Calculated properties

Calculations on YZr5N4 [C2/m, #12] with DFT (r2SCAN) yield an elastic stiffness constant C11 of 343 GPa, an elastic stiffness constant C12 of 104 GPa, an elastic stiffness constant C13 of 114 GPa, an elastic stiffness constant C22 of 352 GPa, an elastic stiffness constant C23 of 83.9 GPa and an elastic stiffness constant C33 of 307 GPa.
Calculations on the (110) facet of Sc4Ru3Si [P4/mmm, #123] (4.6 Å thick layer) with SG4 (remark: doubtful: it includes the strain energy of another functional's geometry) yield a surface energy of 1.95 J/m².
Calculations on ZnMnAlS4 [Imma] (at 600 K) with DFT (r2SCAN) (remark: metallic, and in good metals electrons carry most of the heat; the lattice part leaves out scattering by electrons, so may be too high) yield a κph of 3.8 W m-1 K-1, a lattice thermal conductivity κl in the absence of isotopic disorder of 3.8 W m-1 K-1, a lattice thermal conductivity of a polycrystal with 100 nm grains of 2.7 W m-1 K-1, a phonon thermal diffusivity of 1.7 mm²/s, a constant-volume volumetric heat capacity ρc_v of 2.21 MJ/(m³ K) and a heat-capacity-weighted anharmonic phonon linewidth as a percentage of frequency of 4.3.
Calculations on the Sr 3d5/2 core level of SrTiO3 [Imma] with hybrid DFT (HSE06) yield a binding energy EB (E_VBM = 0) of 129.60 eV.
With DFT (r2SCAN), we obtain for the (111) facet of Cr3RhN [Pm-3m, #221] (terminated by N over Cr3Rh) a WF of 5.10 eV.
Calculations on free carriers (electrons) in Ruddlesden–Popper Li2SrTa2O7 [I4/mmm, #139] with r2SCAN + spin-orbit coupling yield a thermopower at 900 K for a doping level of 1e+18 cm⁻³ of -618 μV K⁻¹, a thermopower at 900 K for a doping level of 1e+19 cm⁻³ of -420 μV K⁻¹, a thermopower at 900 K for a doping level of 1e+20 cm⁻³ of -227 μV K⁻¹ and a thermopower at 900 K for a doping level of 1e+21 cm⁻³ of -63 μV K⁻¹.
With DFT (r2SCAN), we obtain for MgRh8 [I4/mmm] an intensity reflection coefficient at 450 nm of 74 %, an intensity reflection coefficient at 550 nm of 76 %, an intensity reflection coefficient at 633 nm of 78 % and an intensity reflection coefficient at 650 nm of 78 %.
With PET-MAD-S 1.6 (machine-learned potential), we obtain for Nb3B4 [Immm] (+0.8% biaxial strain in the (010) plane) an elastic strain energy of 2.016 meV/atom and an average in-plane stress (tensile positive) of 3.928 GPa.
Calculations on Vac_Mg⁰ in Mg3Rh2Cd3 [R3m, #160] (Mg-rich growth conditions) with DFT (r2SCAN) yield a formation energy E_f of -0.06 eV.
Calculations on C16H14N2O4Pb [C2/c, #15] with r2SCAN+rVV10 yield an electron effective mass at 17° from [10−1] of 3.4 m₀ and an electron effective mass at 9° from [101] of 4.8 m₀.
Calculations on Al7BN8 [P3m1] with an optimally tuned hybrid (PBE-based) yield a SR exact-exchange weight from optimal tuning of 28.7 % and a ⟨r²⟩ − ⟨r⟩² of the Wannier function used for tuning of 1.28 Å².
With DFT (r2SCAN), we obtain for Hf2Ge [I4/mcm] (+4.5% uniaxial strain along [100]) an electron-phonon coupling constant λ of 0.319 and a mean free path le of conduction electrons at room temperature of 9.337 nm.
With DFT (r2SCAN), we obtain for PdCuAl2 [P4/mmm, #123] a minimum optical phonon frequency ω_min at the Γ point (imaginary modes negative) of 88.23 cm-1.
With r2SCAN+rVV10, we obtain for K2Ag2PuSe4 [C2/m, #12] a net magnetic moment μ of 0.00 μB per atom.
Calculations on Nb2Pd9Ga [P4/mmm, #123] with DFT (r2SCAN) yield a volume of 15.1 Å3/atom.
With r2SCAN+rVV10, we obtain for La6MgGe2Se14 [P3, #143] a bulk modulus K of 57 GPa.
Calculations on Na3Pr2SmSe6 [C2/m, #12] with r2SCAN+rVV10 yield a NN Sm–Se separation of 2.93 Å, a NN Pr–Se separation of 2.97 Å and a NN Na–Se separation of 3.02 Å.
Calculations on LaAtBr2 [P21/m, #11] with r2SCAN shifted to the HSE06 gap + spin-orbit coupling yield an absorption threshold for vertical transitions at α = 1 μm⁻¹ of 2.92 eV, a calculated absorption edge offset above Eg of 0.11 eV, an absorption threshold for vertical transitions at α = 10 μm⁻¹ of 3.54 eV, a direct contribution to the absorption coefficient at 589 nm of 0.00 per μm and an ideal PCE at 0.5 μm absorber thickness (direct transitions only) of 5.6 %.
With DFT (r2SCAN), we obtain for RbNa2NiO2 [I4/mmm, #139] an average Rb Bader charge of 0.72 e, an average Na Bader charge of 0.85 e, an average Ni Bader charge of 0.30 e and an average O Bader charge of -1.36 e.
Calculations on Ba2Mn2F11 [P32, #145] with r2SCAN+U shifted to the HSE06 gap yield an absorption threshold for vertical transitions at α = 1 μm⁻¹ of 2.84 eV, a calculated absorption edge offset above Eg of 0.00 eV, a direct contribution to the absorption coefficient at 589 nm of 0.00 per μm and an ideal PCE at 0.5 μm absorber thickness (direct transitions only) of 5.7 %.
Calculations on C6H16Cl2N2Pd [Cc] with r2SCAN+rVV10 yield a band-gap shift per unit pressure of 12.3 meV/GPa, a calculated V(dE_g/dV) of -0.17 eV, a calculated slope of the minimum direct gap vs. ln(V/V0) of -0.25 eV and a bulk modulus (K) of 13.8 GPa.
Calculations on Sn7Ge [Cm, #8] (external pressure of 6 GPa) with DFT (r2SCAN) yield a minimum optical phonon frequency ω_min at the Γ point (imaginary modes negative) of 15.61 cm-1.
Calculations on Hf6HgBi2 [P-62m, #189] with DFT-PBEsol yield a volume of 22.1 Å3/atom.
Calculations on SrGaGeH [P3m1] (at 600 K) with DFT (r2SCAN) yield a κL,a of 4.6 W m-1 K-1, a lattice contribution to the b-axis thermal conductivity of 4.6 W m-1 K-1 and a lattice thermal conductivity along [001] of 2.8 W m-1 K-1.